DFT results

Within DFT-r2SCAN, BaS3O9 (P21) is found to have a wavenumber of the most intense infrared band of 1286 cm-1, a highest infrared intensity among the vibrational modes of 762 km/mol, a total intensity of the IR-active modes of 6357 km/mol and an ωLO,max of 1346 cm-1.